Within r²SCAN, from the optical spectrum, Pd2MgCa2 (Immm) is found to have a free-carrier plasma energy of 5.12 eV.
Within vdW-DF3-opt1, HgMg4Se5 (R-3m) is found to have a computed E_g of 0.2 eV.
Within r²SCAN+U, V2Li3O4F2 (P21/m) is found to have a magnetisation μ_0M of 0.31 T.
Within r²SCAN+rVV10, Fd-3m Bi2Ru2O7(111) on Fm-3m Yb(111) is found to have a minimum atom–atom distance between film and substrate of 2.16 angstrom.
Within DFT-r2SCAN, V4MgCu3O14 (P1) is found to have an effective mass of electrons at an angle of 2° to the crystallographic c axis of 2.5 m_e, an effective electron mass at 2° to the [1−10] direction of 3.4 m_e and an effective electron mass at 18° to the [110] direction of 15 m_e.
Within DFT-PBEsol, Ti3Ba2Se8(110) (C2/m) (thickness t = 6.6 Å) is found to have a surface electron affinity (EA) of 4.0 eV.
Ba2HOI (C2/m) was studied in r²SCAN + spin-orbit coupling, where its valence-band spin splitting equals 0.00 meV, its valence-band spin-splitting constant equals 0.00 eV Å, its CB spin splitting equals 0.00 meV and its CB spin-splitting coefficient α equals 0.00 eV Å.
GaCd2CuS4 (Pmn21) (constrained to the CuCd2GaSe4 lattice) was studied in DFT-HSE06 (remark: doubtful), where its extinction coefficient at 589 nm equals 0.328.
Within r²SCAN+rVV10, scrutinyite-type tin(IV) oxide is found to have a net magnetization of 0.0 μ_B/atom.
Within r²SCAN+SOC, Cs2AgF4 (I4/mmm) (remark: doubtful: it includes the strain energy of another functional's geometry) is found to have a formation energy of -2.3 eV atom⁻¹.
Sr2TeF2 (I4/mmm) (temp. 300 K) was studied in DFT-r2SCAN, where its percentage ratio of third-order to harmonic forces under classical thermal sampling equals 19, its percent of heat-carrying phonon scattering due to four-phonon processes equals 11 and its percent of lattice heat conduction due to interband phonon tunneling equals 3.
Ag3CuRh2O6 (C2/m) was studied in DFT-r2SCAN, where its net magnetization equals 0.0 μ_B/atom.